Simulation summary

DFT-r2SCAN run on RbLiTlF5 (space group C2/c) finished: electron band mass = 0.93 m0
DFT-r2SCAN run on Lu3Y13O24 (space group No. 5) finished: electron band mass = 0.56 m0
DFT-r2SCAN run on Rb2MgC2O6 (space group No. 166) finished: electron band mass = 1.28 m0
DFT (LDA) run on YBiIn2O6 (space group No. 164), 1:1 superlattice finished: electron band mass = 0.44 m0
DFT-r2SCAN run on CaLa2HfO6 (space group No. 14) finished: electron band mass = 3.10 m0
DFT-PBEsol run on Mg3Al2O6 (space group No. 160) finished: electron band mass = 0.34 m0
HLE16 run on AgGa3AsPSe2 (space group No. 25), 1:1 superlattice finished: electron band mass = 0.13 m0
r2SCAN+rVV10 run on Ba2ZnSbAs (space group No. 11) finished: electron band mass = 0.44 m0
DFT-r2SCAN run on Pb2Ac2O7 (space group No. 227) finished: electron band mass = 0.29 m0
DFT-PBEsol run on Ba2LaTaO6 (space group No. 148), (11-20) in-plane biaxial strain of -1% (remark: doubtful: the cells may differ in a second way, such as a distortion that only some of them made, so their differences needn't come from the stated change) finished: electron band mass = 0.74 m0
DFT (LDA) run on GaAl2N3 (space group No. 119), (001)-plane biaxial strain: -3%, cell clamped out of plane finished: electron band mass = 0.37 m0
r2SCAN+rVV10 run on PdSe4S2Br2 (space group No. 2) finished: electron band mass = 1.00 m0
r2SCAN+U+rVV10 run on KTlV2Br8 (space group No. 148) finished: electron band mass = 15.00 m0
DFT-r2SCAN run on WCr2Si6 (space group No. 21) finished: electron band mass = 0.90 m0
r2SCAN+rVV10 run on Tl5Te2Cl (space group I4/mcm) finished: electron band mass = 0.27 m0
DFT-r2SCAN run on SrPuO5 (space group C2/c) finished: electron band mass = 23.00 m0